First-principles data

r2SCAN + SOC predicts that holes in Cu2ZnSiTeSe3 [Cm] (remark: The undoped crystal's own electrons and holes change the coefficient by 10 μV/K or more up to 10¹⁸ per cm³ at 600 K and up to 10¹⁹ at 900 K, and the second set's often at heavier doping and lower temperature too. Those values, of which some even have their sign reversed, hang on the gap, and on giving electrons and holes the same relaxation time. r2SCAN usually makes a gap too narrow. HSE06 gives these bands a gap of 1.27 eV) has a Seebeck coefficient at 900 K (doping 1e+18 per cm³) of -4 μV/K, a Seebeck coefficient at 900 K (doping 1e+19 per cm³) of 472 μV/K, a Seebeck coefficient at 900 K (doping 1e+20 per cm³) of 316 μV/K and a Seebeck coefficient at 900 K (doping 1e+21 per cm³) of 159 μV/K.
r2SCAN + SOC gives holes in Hg3CdS4 [I-42m] (remark: The undoped crystal's own electrons and holes change the coefficient by 10 μV/K or more up to 10¹⁸ per cm³ at 300 K, up to 10¹⁹ at 600 K and up to 10²⁰ at 900 K, and the second set's often at heavier doping and lower temperature too. Those values, of which some even have their sign reversed, hang on the gap, and on giving electrons and holes the same relaxation time. r2SCAN usually makes a gap too narrow. HSE06 gives these bands a gap of 0.82 eV) a Seebeck coefficient at 900 K (doping 1e+18 per cm³) of -81 μV/K, a Seebeck coefficient at 900 K (doping 1e+19 per cm³) of 48 μV/K, a Seebeck coefficient at 900 K (doping 1e+20 per cm³) of 301 μV/K and a Seebeck coefficient at 900 K (doping 1e+21 per cm³) of 143 μV/K.
HSE06 + SOC predicts that positive charge carriers (holes) in collinsite (Ca2Mg(PO4)2·2H2O) has a Seebeck coefficient at 900 K (doping 1e+18 per cm³) of 809 μV/K, a Seebeck coefficient at 900 K (doping 1e+19 per cm³) of 611 μV/K, a Seebeck coefficient at 900 K (doping 1e+20 per cm³) of 413 μV/K and a Seebeck coefficient at 900 K (doping 1e+21 per cm³) of 222 μV/K.
HSE06 + SOC predicts that holes in Ag5BiF8 [I-4m2] has a Seebeck coefficient at 900 K (doping 1e+18 per cm³) of 813 μV/K, a Seebeck coefficient at 900 K (doping 1e+19 per cm³) of 615 μV/K, a Seebeck coefficient at 900 K (doping 1e+20 per cm³) of 417 μV/K and a Seebeck coefficient at 900 K (doping 1e+21 per cm³) of 220 μV/K.
HSE06 gives electron carriers in O6Pb2SbTm [No. 148] a Seebeck coefficient at 900 K (doping 1e+18 per cm³) of -624 μV/K, a Seebeck coefficient at 900 K (doping 1e+19 per cm³) of -426 μV/K, a Seebeck coefficient at 900 K (doping 1e+20 per cm³) of -234 μV/K and a Seebeck coefficient at 900 K (doping 1e+21 per cm³) of -83 μV/K.
r2SCAN + SOC gives electron carriers in Zn2SnS4 (zinc tin sulfide) [No. 121] a Seebeck coefficient at 900 K (doping 1e+18 per cm³) of -498 μV/K, a Seebeck coefficient at 900 K (doping 1e+19 per cm³) of -305 μV/K, a Seebeck coefficient at 900 K (doping 1e+20 per cm³) of -148 μV/K and a Seebeck coefficient at 900 K (doping 1e+21 per cm³) of -95 μV/K.
HSE06 + SOC gives electron carriers in ordered Cd0.6Zn0.4Te0.2Se0.8 [No. 44] a Seebeck coefficient at 900 K (doping 1e+18 per cm³) of -367 μV/K, a Seebeck coefficient at 900 K (doping 1e+19 per cm³) of -183 μV/K and a Seebeck coefficient at 900 K (doping 1e+20 per cm³) of -62 μV/K.
HSE06 + SOC predicts that positive charge carriers (holes) in Sn5O6 (tin oxide) [No. 14] has a Seebeck coefficient at 900 K (doping 1e+18 per cm³) of 708 μV/K, a Seebeck coefficient at 900 K (doping 1e+19 per cm³) of 510 μV/K, a Seebeck coefficient at 900 K (doping 1e+20 per cm³) of 313 μV/K and a Seebeck coefficient at 900 K (doping 1e+21 per cm³) of 126 μV/K.